Crystal; Space group; Theory; Result
RbRa27In24OSe19; #8; r2SCAN+rVV10; "conventional cell volume 5220 Å³; number of formula units Z 2"
NiAs-type titanium monoantimonide; -; PET-OMat-S (machine-learned potential); conventional cell volume (Z = 2) 89.34 Å³
La2ScAlO6; #124; SevenNet-l3i5 (machine-learned potential); unit cell volume (20 atoms) 245.4 Å³
LuAlO3; R-3c; DFT-PBE; "unit cell volume (hexagonal axes) 305.4 Å³; number of formula units Z 6; volume per atom 10.18 Å³"
γ-uranium; -; DFT (r2SCAN); "unit-cell volume 39.44 Å³; number of atoms in the cell 2; volume per atom 19.72 Å³"
HfSiGe2O8; #65; DFT (r2SCAN); "conventional cell volume 232.7 Å³; number of formula units Z 2"
LaRuGe; #129; DFT (r2SCAN); volume of the conventional unit cell (Z = 2) 133.2 Å³
FrRbAg2Te2; #164; r2SCAN+SOC; unit cell volume (Z = 1) 220.6 Å³
fcc iron; -; DFT (r2SCAN); "unit cell volume (4 atoms) 48.56 Å³; volume per atom 12.14 Å³"
Cu16Mg8RhGe7Te32; #121; r2SCAN+rVV10; unit-cell volume (128 atoms) 3570 Å³
Hf3ZrN; Pm-3m; vdW-DF3-opt1; volume of the conventional unit cell (5 atoms) 89.21 Å³
LuNi; Pnma; BLYP; unit cell volume (8 atoms) 156.2 Å³
NaAgS; #70; DFT-PBE; "volume of the conventional unit cell 1149 Å³; number of formula units Z 16"
Hg2ReO4(OH); #2; r2SCAN+rVV10; "volume of the conventional unit cell 294.5 Å³; number of atoms in the cell 18; volume per atom 16.36 Å³"
LiMg3Au4Ge4; P-43m; DFT (r2SCAN); "unit cell volume 232.7 Å³; number of atoms in the cell 12; volume per atom 19.39 Å³"
TiPdTe4; #8; r2SCAN+rVV10; "conventional cell volume 320.5 Å³; number of formula units Z 2"
PbSnF2; #194; r2SCAN+rVV10; "conventional cell volume 200.7 Å³; number of formula units Z 2"
rutile vanadium dioxide; #136; DFT (r2SCAN); "conventional cell volume 58.32 Å³; number of formula units Z 2"
Co5Ga6; #71; DFT (r2SCAN); "unit cell volume 272.8 Å³; number of formula units Z 2; volume per atom 12.40 Å³"
WVO4; #65; DFT-PBE; cell volume V (12 atoms) 130.3 Å³
TiHfNiAu; #99; DFT-PBEsol; "cell volume 63.85 Å³; number of atoms in the cell 4"
LaThCu4; #191; DFT (r2SCAN); volume of the unit cell (6 atoms) 120.2 Å³
Sr2BiVO6; #36; hybrid DFT (HSE06); "unit cell volume 669.6 Å³; number of formula units Z 4"
CsSnTeSe2; #2; r2SCAN+rVV10; unit cell volume (Z = 2) 359.6 Å³